Crystal, Symmetry, Method, Remark, Result
beta-RbMnCl3·2H2O, -, r2SCAN+U, -, total magnetic moment per formula unit 0.00 μB
K4BaP2, "R-3m, #166", r2SCAN+rVV10, -, total magnetic moment 0.00 μB per formula unit
Mn3ZnSeTe3, "P3m1, #156", MS2, another spin order may be lower, magnetic moment per formula unit 14.99 μB
YAl(BO3)2, "Ibam, #72", r²SCAN, -, total spin moment 0.00 μB per formula unit
CuAlSeS, I212121, r²SCAN, -, net magnetic moment 0.00 μB per formula unit
monoclinic thallium monosulfide, "C2/c, #15", r2SCAN+rVV10, -, total magnetic moment 0.00 μB/formula unit
Nb3Co2In3, "P-62m, #189", r²SCAN, another spin order may be lower, total spin moment 2.31 μB/formula unit
Ta2V3Ga, "P63/mmc, #194", r²SCAN, -, total spin moment 0.00 μB/formula unit
RhVO4, Pnc2, r²SCAN, -, total moment μ_tot 0.00 μB per formula unit
Y6AlCr2N3, "C2/m, #12", AM05, not the ground state, total magnetization per formula unit 8.45 μ_B
L21 Ru2VSi, -, vdW-DF-cx, in its own antiferromagnetic order, net moment per formula unit 0.00 μB
CsZn4Ga5Te3Se9, "P1, #1", r2SCAN+rVV10, -, net magnetic moment 0.00 μB/formula unit